DFT results

Ca2GeSe3 (Immm, #71), conduction electrons by r2SCAN + spin-orbit coupling -> Seebeck coefficient at 600 K (doping 1e+18 per cm³) -580 μV/K, Seebeck coefficient at 600 K (doping 1e+19 per cm³) -382 μV/K, Seebeck coefficient at 600 K (doping 1e+20 per cm³) -190 μV/K, Seebeck coefficient at 600 K (doping 1e+21 per cm³) -58 μV/K
BaSrTa2O7 (Immm), holes by HSE06 + spin-orbit coupling -> Seebeck coefficient at 600 K (doping 1e+18 per cm³) 722 μV/K, Seebeck coefficient at 600 K (doping 1e+19 per cm³) 523 μV/K, Seebeck coefficient at 600 K (doping 1e+20 per cm³) 326 μV/K, Seebeck coefficient at 600 K (doping 1e+21 per cm³) 138 μV/K
AgAlSe2 (P42/m, #84), conduction electrons by r2SCAN + spin-orbit coupling -> Seebeck coefficient at 600 K (doping 1e+18 per cm³) -533 μV/K, Seebeck coefficient at 600 K (doping 1e+19 per cm³) -336 μV/K, Seebeck coefficient at 600 K (doping 1e+20 per cm³) -155 μV/K, Seebeck coefficient at 600 K (doping 1e+21 per cm³) -87 μV/K
Sc4Te5S (C2/m, #12), p-type conduction by r2SCAN + spin-orbit coupling (remark: The undoped crystal's own electrons and holes change the coefficient by 10 μV/K or more up to 10²¹ per cm³ at 300 K, up to 10²¹ at 600 K and up to 10²¹ at 900 K, and the second set's often at heavier doping and lower temperature too. Those values, of which some even have their sign reversed, hang on the overlap, and on giving electrons and holes the same relaxation time. r2SCAN can close a real gap) -> Seebeck coefficient at 600 K (doping 1e+21 per cm³) 16 μV/K